Computed values

With r2SCAN, we obtain for intermetallic V6MoRu5 (Cmmm) an electronic DOS at the Fermi energy of 0.91 per eV per atom.
With r2SCAN, we obtain for intermetallic Rh5Pt6Zn (Immm) an electronic DOS at the Fermi energy of 1.22 per eV per atom.
Calculations on the samarium gold germanide SmAuGe (P63mc) with r2SCAN yield an electronic DOS at the Fermi energy of 0.21 per eV per atom.
Calculations on Ti2PS2 (R-3m) with r2SCAN+rVV10 yield an electronic DOS at the Fermi energy of 0.48 per eV per atom.
With r2SCAN, we obtain for Pt2Au (P-3m1) an electronic DOS at the Fermi energy of 1.17 per eV per atom.
With r2SCAN, we obtain for intermetallic NiPd3Cu6 (P21/m) an electronic DOS at the Fermi energy of 0.30 per eV per atom.
Calculations on the hafnium titanium carbide HfTi5C4 (C2/m) with r2SCAN yield an electronic DOS at the Fermi energy of 0.57 per eV per atom.
Calculations on intermetallic La2Mg5 (Ibam) with r2SCAN yield an electronic DOS at the Fermi energy of 0.49 per eV per atom.
With r2SCAN, we obtain for the magnesium copper arsenide MgCuAs2 (Fmmm) an electronic DOS at the Fermi energy of 0.37 per eV per atom.
Calculations on Sc6GeTe2 (Pnma) with r2SCAN yield an electronic DOS at the Fermi energy of 0.64 per eV per atom.
With r2SCAN, we obtain for intermetallic CaAu5Al2 (Immm) an electronic DOS at the Fermi energy of 0.31 per eV per atom.
With r2SCAN, we obtain for the calcium nickel boride Ca3Ni7B2 (R-3m) an electronic DOS at the Fermi energy of 0.21 per eV per atom.
With r2SCAN, we obtain for In3GeO6 (Cmc21) an electronic DOS at the Fermi energy of 0.099 per eV per atom.
With r2SCAN, we obtain for Sr3In3Sn (C2/m) an electronic DOS at the Fermi energy of 0.42 per eV per atom.
Calculations on Cs2CePa2Se6 (C2/m) with r2SCAN+rVV10 yield an electronic DOS at the Fermi energy of 0.38 per eV per atom.
With r2SCAN, we obtain for Ca3Pd2Ga3Ge (P-62m) an electronic DOS at the Fermi energy of 0.29 per eV per atom.
Calculations on intermetallic SrAu3Ga3 (Pmmn) with r2SCAN yield an electronic DOS at the Fermi energy of 0.34 per eV per atom.
Calculations on HfFeGe (I4/mmm) with r2SCAN yield an electronic DOS at the Fermi energy of 0.48 per eV per atom.
Calculations on La6NiAu2N (P21/c) with r2SCAN yield an electronic DOS at the Fermi energy of 0.79 per eV per atom.
Calculations on G-phase Nb6Co16Ge7 with r2SCAN yield an electronic DOS at the Fermi energy of 0.44 per eV per atom.
Calculations on PdPt3Ge2 (Pmc21) with r2SCAN yield an electronic DOS at the Fermi energy of 0.17 per eV per atom.
With r2SCAN, we obtain for the iron hafnium telluride FeHf5Te3 (Pnma) an electronic DOS at the Fermi energy of 0.51 per eV per atom.
With r2SCAN, we obtain for the lanthanum gold aluminum germanide La2AuAl6Ge4 (R-3m) an electronic DOS at the Fermi energy of 0.25 per eV per atom.
Calculations on intermetallic In5Sn2Bi4 (P2/m) with r2SCAN+rVV10 yield an electronic DOS at the Fermi energy of 0.38 per eV per atom.